Simulation summary

According to PBEsol, monoclinic La2IrGe in P21/m has a cell volume of 198.5 Å³ and a number of formula units Z of 2.